We ran DFT-PBEsol on diamond cubic Si [Fd-3m] and found that its elastic modulus C$_{33}$ is 156 GPa, its elastic modulus C$_{44}$ is 73.5 GPa and its elastic modulus C$_{66}$ is 73.5 GPa. As measured, Si (Fd-3m) has a C33 of 165.7 GPa (single crystal, literature standard; sample axes, axes 1 and 2 not cube axes) and a C44 of 79.56 GPa (cubic, single crystal).
When hexagonal Ta$_4$AlGeC$_2$ [P-6m2, hexagonal] is calculated with DFT (r2SCAN), the unscreened plasma energy of the conduction electrons is 4.58 eV, the minimum Drude plasma frequency over polarization directions is 2.10 eV, the first (lowest) plasmon energy is 21.52 eV, the LSPR quality factor −ε′/ε″ (λ = 633 nm) is 0.12, the solar absorptivity of the opaque material is 43 % and the visible light transmission (VLT) through a 10 nm film is 30 %.
When hexagonal Sr$_4$OBr$_6$ [P6$_3$mc, hexagonal] is calculated with r2SCAN+rVV10, the ⟨V$_{Bader}$⟩(Sr) is 18.8 Å³, the ⟨V$_{Bader}$⟩(O) is 17.0 Å³ and the ⟨V$_{Bader}$⟩(Br) is 36.9 Å³.
When monoclinic ZnVO$_3$ [C2/c, monoclinic] is calculated with r2SCAN+U, the magnetic moment is 0.2 μB per atom.
When tetragonal Ti$_4$RuPd [P4/mmm, tetragonal] (-3% isotropic strain within the (001) plane) is calculated with HISS, the cell volume per atom is 15 Å^3/atom.
When monoclinic Sr$_2$(CN$_2$)BrCl [Cm, monoclinic] is calculated with DFT (r2SCAN), the cell volume per atom is 22 Å^3/atom.
When Sr2CeThP4 [P2/m] is calculated with r2SCAN+rVV10, the V$_{zz}$ at the Th nucleus is 10.3 ×10²¹ V/m², the EFG asymmetry parameter η at the Th site is 0.05, the modulus of the thorium nuclear quadrupole coupling e²Qq/h is 774 MHz and the highest zero-field quadrupole resonance frequency of the Th nuclei is 232 MHz.
When In2Al3P5 [I-4m2] (at 1 GPa) is calculated with SCAN, the cell volume per atom is 22 Å^3/atom.
When tetragonal Sc$_3$ZrPt$_{12}$ [P4/mmm, tetragonal] is calculated with DFT (r2SCAN), the reflectance at 450 nm is 61 %, the reflectance at 550 nm is 59 %, the reflectance at 633 nm is 57 % and the reflectance at 650 nm is 57 %.
We ran HSE03 on B2 rhodium aluminide (-2% isotropic strain within the (110) plane) and found that its lowest zone-center optical phonon frequency (negative if imaginary) is 273.6 cm⁻¹.
When orthorhombic Rh$_3$PtAl$_4$ [Pmmm, orthorhombic] (P = 1.5 GPa) is calculated with MACE-MPA-0 (machine-learned potential), the lowest zone-center optical phonon frequency (negative if imaginary) is 81.93 cm⁻¹.
We ran DFT (r2SCAN) on LaMg2Ga [Cmcm] and found that its modulus of the magnesium nuclear quadrupole coupling e²Qq/h is 1.91 MHz, its highest zero-field quadrupole resonance frequency of the Mg nuclei is 0.541 MHz, its V$_{zz}$ at the Ga nucleus is 5.30 ×10²¹ V/m², its EFG asymmetry parameter η at the Ga site is 0.65, its modulus of the gallium nuclear quadrupole coupling e²Qq/h is 21.9 MHz and its highest zero-field quadrupole resonance frequency of the Ga nuclei is 11.7 MHz.
When rhombohedral PtNi$_2$Te$_3$Se$_3$ [R3, rhombohedral] is calculated with rev-vdW-DF2, the electronic density of states near the Fermi level (within about 0.2 eV) is 0.476 states/eV per atom.
We ran r2SCAN+rVV10 on Ta$_3$AlC$_2$ (0001) deposited on Ag (111) and found that its work of separation is 3.31 J m⁻², its minimum distance across the interface d$_{min}$ is 2.70 angstrom and its work function of Ta$_3$AlC$_2$ minus that of Ag is 0.598 eV.
We ran DFT (r2SCAN) on tetragonal YZn$_2$Ge [P4/mmm, tetragonal] and found that its cell volume per atom is 19 Å^3/atom.
When monoclinic NaAg$_2$ICl$_8$ [P2/m, monoclinic] is calculated with r2SCAN+rVV10, the cell volume per atom is 27 Å^3/atom.
When orthorhombic Ti$_3$IrO [Cmcm, orthorhombic] is calculated with DFT (r2SCAN), the D(E$_F$) is 0.66 per eV per atom.
When ErVO4 [I41/a] is calculated with DFT (r2SCAN), the E$_{form}$ is -3.3 eV/atom.
We ran PET-MAD-S 1.6 (machine-learned potential) on rhombohedral SrPt$_2$Al [R-3m, rhombohedral] and found that its lowest zone-center optical phonon frequency (negative if imaginary) is 84.48 cm⁻¹.
We ran DFT (r2SCAN) on triclinic ordered MgS$_{0.5}$Te$_{0.5}$ [P1, triclinic] and found that its ΔE relative to the I-42d configuration is 19.37 meV per atom.
We ran DFT (r2SCAN) on LuY15O24 [C2] (at 300 K) and found that its cubic anharmonicity of the forces at classical thermal amplitudes as a percentage of the harmonic term is 14, its % of heat-carrying phonon scattering from 4ph processes is 2 and its coherence contribution to lattice thermal conductivity in percent is 6.
We ran r2SCAN+rVV10 on orthorhombic TlPbPSe$_4$ [Pna2$_1$, orthorhombic] and found that its nearest-neighbour P–Se distance is 2.21 angstrom, its nearest-neighbour Pb–Se distance is 2.97 angstrom and its nearest-neighbour Tl–Se distance is 3.22 angstrom.
We ran DFT (r2SCAN) on CrRuIr6 [P4/mmm] and found that its D(E$_F$) is 0.72 per eV per atom.
When mobile electrons in cubic Ru$_2$TiSi [Fm-3m, cubic] is calculated with r2SCAN + SOC (remark: The undoped crystal's own electrons and holes change the coefficient by 10 μV/K or more up to 10¹⁹ per cm³ at 300 K, up to 10²⁰ at 600 K and up to 10²⁰ at 900 K, and the second set's often at heavier doping and lower temperature too. Those values, of which some even have their sign reversed, hang on the gap, and on giving electrons and holes the same relaxation time. HSE06 gives these bands a gap of 0.71 eV), the thermopower S with 1e+18 carriers/cm³ at 900 K is 38 uV/K, the thermopower S with 1e+19 carriers/cm³ at 900 K is 17 uV/K, the thermopower S with 1e+20 carriers/cm³ at 900 K is -134 uV/K and the thermopower S with 1e+21 carriers/cm³ at 900 K is -106 uV/K.